Calculated properties

[HSE06+D3(BJ)] trigonal TiSTe (P3m1, trigonal), using the HfSTe cell parameters: computed band gap Eg = 0.47 eV
[HSE06] KV5S8 (Cm): computed band gap Eg = 1.37 eV
[QSGW] tetragonal AgIn₂SbTe₂ (I4̄m2, tetragonal): computed band gap Eg = 0.70 eV
[HSE06] monoclinic ordered Rb₁.₅Na₀.₅AuAs (Pm, monoclinic): computed band gap Eg = 1.34 eV
[HSE06] rhombohedral BaPd₄O₈ (R3̄m, rhombohedral): computed band gap Eg = 1.38 eV
[HSE06] tetragonal Ta₄Nb₄NiPd₃ (I4mm, tetragonal), under an applied pressure of 3 GPa: computed band gap Eg = 0.00 eV
[HSE06] NaLiFe(PO4)F (Pnma): computed band gap Eg = 3.55 eV
[r2SCAN] η-Ta₂N₃: computed band gap Eg = 0.00 eV
[r2SCAN+D3(BJ)] monoclinic MoSTe (Cm, monoclinic), -3% [010] uniaxial strain: computed band gap Eg = 0.93 eV
[PBEsol+DMFT] rhombohedral SrCa₂Ni₉ (R3̄m, rhombohedral): computed band gap Eg = 0.00 eV
[HSE06+D3] monoclinic Rb₂SeS₄ (C2, monoclinic): computed band gap Eg = 2.42 eV
[GLLB-SC] rhombohedral NaSbSe₂ (R3̄m, rhombohedral): computed band gap Eg = 1.40 eV; vs lab value: NaSbSe2 (Fm-3m): band gap 1.3 eV (298 K, approximate)
[HSEsol] triclinic ordered OsSbTe₀.₅S₀.₅ (P1̄, triclinic): computed band gap Eg = 1.24 eV
[mBJ] columbite-type NiNb₂O₆, based on the r²SCAN + U crystal structure: computed band gap Eg = 3.31 eV; vs lab value: band gap 2.2 eV (columbite-type orthorhombic)
[HSE12+SOC] gamma-TiAl (P4/mmm): computed band gap Eg = 0.00 eV; vs lab value: TiAl (phase not stated): band gap 0 eV (metallic, no gap)
[HSE06] cubic BaCu₃Mn₄O₁₂ (Im3̄, cubic): computed band gap Eg = 0.18 eV
[HSE06] Sc4Te5Se (C2/m): computed band gap Eg = 0.00 eV
[HSEsol] trigonal PdPtMnTe₆ (P312, trigonal): computed band gap Eg = 0.00 eV
[PBEsol] WRu2Ga (Fm-3m): computed band gap Eg = 0.00 eV
[r2SCAN] monoclinic Li₃CuV₄O₁₂ (C2, monoclinic): computed band gap Eg = 1.07 eV
[r2SCAN+U] Cr2ReO6 (P42/mnm): computed band gap Eg = 0.34 eV
[vdW-DF3-opt2] monoclinic CaP₄(010) (P2₁/c, monoclinic), slab thickness = 5.2 Å: computed band gap Eg = 0.62 eV
[TM] AlB4N5 (I-4m2): computed band gap Eg = 3.22 eV
[r2SCAN+U] tetragonal Na₂CaCoO₄ (I4̄, tetragonal): computed band gap Eg = 1.59 eV
[HSE06] ScPuCl5 (C2/c): computed band gap Eg = 0.67 eV
[r2SCAN] Pd6Ga2P (P-62m): computed band gap Eg = 0.00 eV
[r2SCAN] hexagonal Ca₅ZnPb₃(101̄0) (P6₃/mcm, hexagonal), slab thickness = 8.1 Å: computed band gap Eg = 0.00 eV
[r2SCAN-L] orthorhombic Ag₃GeS₄ (Pmn2₁, orthorhombic), -2% [001] uniaxial strain: computed band gap Eg = 0.00 eV
[r2SCANh] orthorhombic B₃N₂P (Imm2, orthorhombic): computed band gap Eg = 1.44 eV
[HSE06] orthorhombic ScB₁₂C₂ (Imma, orthorhombic): computed band gap Eg = 0.00 eV
[r2SCAN] trigonal ordered Ba₀.₅Sr₀.₅CuAs (P3̄m1, trigonal): computed band gap Eg = 0.00 eV
[r2SCAN] Ti3NSe (Cmcm): computed band gap Eg = 0.00 eV